[PBEsol] PbMg2S3 in P-3m1, #164, (11-20)-oriented surface, 9.5 Å thick layer: surface energy = 0.75 J m-2